DFT results

rubidium hexachloroplatinate(IV) (space group Fm$\bar{3}$m) | r2SCAN+rVV10 | conventional cell volume 947.9 Å³ | number of atoms in the cell 36
BaTaO$_{3}$ (space group Pm$\bar{3}$m) | mBEEF | conventional cell volume 68.37 Å³ | number of formula units Z 1 | volume per atom 13.67 Å³
Zr$_{5}$Ru (space group P4/mmm) | r2SCAN+rVV10 | conventional cell volume 126.2 Å³ | number of formula units Z 1
BaLaCu2Zn2 (space group P-3m1) | BLYP | conventional cell volume (Z = 1) 152.2 Å³
Y$_{2}$CoCuC (space group P4/mmm) | HSE06 | conventional cell volume (Z = 1) 86.98 Å³
Li5CuO4 (space group C2/m) | r²SCAN | conventional cell volume 187.4 Å³ | number of atoms in the cell 20 | volume per atom 9.370 Å³
Pt$_{7}$Ag (space group Fm$\bar{3}$m) | TM | conventional cell volume 485.5 Å³ | number of atoms in the cell 32
CaZrIr (space group P4/nmm) | PET-OMat-S (machine-learned potential) | conventional cell volume (Z = 2) 150.2 Å³
B$_{10}$O$_{9}$N$_{4}$ (space group P$\bar{6}$2m) | r²SCAN | conventional cell volume 838.4 Å³ | number of formula units Z 3
Zr35Ti36NiAl36 (space group R-3m) | r²SCAN | conventional cell volume (hexagonal axes) 5968 Å³ | number of atoms in the cell 324
ZrSe (space group P6$_{3}$/mmc) | HSE03 | conventional cell volume 78.43 Å³ | number of atoms in the cell 4
Ag$_{3}$CuCl$_{8}$ (space group R$\bar{3}$m) | PBEsol | conventional cell volume (hexagonal axes, Z = 3) 736.8 Å³ | volume per atom 20.47 Å³